Computed values

Compound & Space group & Functional & Result \\
\hline
cubic MgRh$_2$Zn & Fm$\bar{3}$m & WC & volume of the conventional unit cell 223.4 Å³; number of atoms in the cell 16 \\
orthorhombic Sr$_5$SnSb$_2$ & Cmcm & HSEsol & cell volume 1167 Å³; number of atoms in the cell 32 \\